First-principles data

[r²SCAN+D3(BJ)] trigonal HfPtS₄ (P3̄m1, No. 164): conventional cell volume (6 atoms) = 123.3 Å³
[PET-OMat-S (machine-learned potential)] orthorhombic NbMoTi₂O₈ (C222, No. 21): cell volume V (Z = 2) = 309.4 Å³, volume per atom = 12.89 Å³
[SevenNet-l3i5 (machine-learned potential)] ZrSiO4 (P-3m1): cell volume V (12 atoms) = 276.0 Å³
[r²SCAN+D3(BJ)] C11b MoGe₂: cell volume V = 88.82 Å³, number of formula units Z = 2, volume per atom = 14.80 Å³
[PET-OMAD-S (machine-learned potential)] trigonal Na₂BeGeSb₂ (P3m1, No. 156): conventional cell volume = 151.0 Å³, number of atoms in the cell = 6, volume per atom = 25.17 Å³
[PBEsol] rhombohedral Hg₂STe (R3m, No. 160): unit-cell volume (hexagonal axes) = 1076 Å³, number of formula units Z = 9
[r2SCAN] NaCu2SbS4 (I-42m): unit cell volume = 346.4 Å³, number of atoms in the cell = 16
[PET-OMAD-S (machine-learned potential)] orthorhombic PdAuSn₈ (C222, No. 21): cell volume (Z = 2) = 482.6 Å³
[PBEsol] Na2SnTeO6 (R-3): unit cell volume (hexagonal axes, 30 atoms) = 350.8 Å³, volume per atom = 11.69 Å³
[PBEsol] LaAgIn5 (P4/mmm): volume of the conventional unit cell (7 atoms) = 174.7 Å³
[PBEsol] Si4CN3 (Cmmm): unit-cell volume = 143.9 Å³, number of formula units Z = 2, volume per atom = 8.997 Å³
[r²SCAN+D3(BJ)-ATM] tetragonal HfTiZn₄Al₆ (I4̄2m, No. 121): unit cell volume = 396.8 Å³, number of formula units Z = 2